Simulation summary

Q: What does r2SCAN meta-GGA give for BaPtP2 [Cm]?
A: The volume of the conventional unit cell (8 atoms) is 192.2 Å³ and the volume per atom is 24.03 Å³.

Q: What does rigid-ion Morse (force field) give for SnSi2O6 [C222]?
A: The unit cell volume is 302.6 Å³ and the number of formula units Z is 2.

Task: estimate the SCAN result for WZ indium phosphide.
Answer: volume of the conventional unit cell (Z = 2) 101.9 Å³ and volume per atom 25.47 Å³

Q: What does HSE06 hybrid DFT give for Ti2NiSi2 [P4/mbm]?
A: The volume of the conventional unit cell is 136.2 Å³ and the number of atoms in the cell is 10.

Q: What does r2SCAN meta-GGA give for t-zirconia?
A: The unit cell volume (6 atoms) is 67.79 Å³.

Q: What does r2SCAN meta-GGA give for Sc3InBi2O4 [Amm2]?
A: The volume of the unit cell (20 atoms) is 356.4 Å³.

Q: What does rVV10 give for alpha-aluminum fluoride?
A: The unit-cell volume (hexagonal axes) is 262.0 Å³ and the number of atoms in the cell is 24.

Q: What does DFT (PBEsol) give for MgCo4Zn3 [P4/mmm]?
A: The unit cell volume (8 atoms) is 96.12 Å³ and the volume per atom is 12.01 Å³.

Q: What does DFT (PBEsol) give for SrBe2N2 [I4/mcm]?
A: The cell volume V (20 atoms) is 232.7 Å³.

Q: What does DFT-LDA give for zinc-blende cobalt mononitride?
A: The volume of the conventional unit cell is 72.66 Å³ and the number of formula units Z is 4.

Task: estimate the HISS result for YAuAgAl [Imm2].
Answer: volume of the conventional unit cell 156.9 Å³ and number of formula units Z 2

Q: What does DFT (PBEsol) give for KBiSSe [R3m]?
A: The cell volume V (hexagonal axes) is 337.6 Å³ and the number of formula units Z is 3.